DFT results

With r²SCAN+rVV10, we obtain for tetragonal Ba₄GeSb₄ in P4₂/nmc, No. 137 a V/N of 39.4 Å³/atom.
With r²SCAN+rVV10, we obtain for amorphous Si36Al35Hf29 oxynitride with 20% N (remark: a learned potential made the glass) a Cahill-Watson-Pohl minimum thermal conductivity at room temperature of 1.1 W/(m K), a Cahill-Pohl lower limit to the thermal conductivity at high T of 1.3 W/(m K), a longitudinal wave velocity of 5.83 km s⁻¹ and a transverse elastic wave velocity of 3.24 km s⁻¹.
Calculations on a substitutional chlorine impurity at the selenium site (ClSe) in monoclinic BaSe₂ in C2/c, No. 15 (under the most favorable growth conditions for the defect) with r²SCAN+rVV10 with HSE06 band edges yield a ΔE_f(q = +1) with the Fermi energy at the VBM of 0.24 eV and a ΔE_f(q = -1) with the Fermi energy at the VBM of 1.48 eV.
With sX-LDA, we obtain for tetragonal CdAs₂ in I4₁22, No. 98 (+1% biaxial strain parallel to (110)) a calculated band-gap energy of 0.57 eV. In the lab, unstrained CdAs2 (I4122) shows a band gap of 1.0 eV (298 K).